Calculated properties

With r2SCAN, we obtain for Cs2NiCdH6 (Fm-3m) a volume of the unit cell (Z = 4) of 694.0 Å³. With r2SCAN, we obtain for Cu8NiTi3 (P-3m1, no. 164) a volume of the unit cell of 151.4 Å³ and a number of formula units Z of 1. Calculations on MgAc2O4 (Cmce, no. 64) with r2SCAN yield a volume of the unit cell (Z = 4) of 411.3 Å³ and a volume per atom of 14.69 Å³. Calculations on VFe6Ge (R-3m) with r2SCAN yield a volume of the unit cell (hexagonal axes, 24 atoms) of 289.7 Å³. With r2SCAN+U, we obtain for TlCuFeF6 (C2) a volume of the unit cell of 296.3 Å³ and a number of atoms in the cell of 18. Calculations on Au3Ru (Cmmm, no. 65) with HSE06 yield a volume of the unit cell of 131.4 Å³ and a number of formula units Z of 2. Calculations on stannite-type ZnCu2SiTe4 with r2SCAN+rVV10 yield a volume of the unit cell (16 atoms) of 419.5 Å³. With PET-OMat-S (machine-learned potential), we obtain for Al5CuNi2 (P2, no. 3) a volume of the unit cell (Z = 1) of 107.8 Å³. With r2SCAN+rVV10, we obtain for CuBiI (R-3m, no. 166) a volume of the unit cell (hexagonal axes, 18 atoms) of 558.7 Å³. Calculations on ordered Bi2Te0.5Se2.5 (P2/m, no. 10) with r2SCAN+rVV10 yield a volume of the unit cell (10 atoms) of 305.8 Å³. With SevenNet-l3i5 (machine-learned potential), we obtain for NiCu2Zn (P4/mmm) a volume of the unit cell (Z = 1) of 47.68 Å³. Calculations on BiK6As (P4/mmm, no. 123) with PBEsol yield a volume of the unit cell (8 atoms) of 282.0 Å³.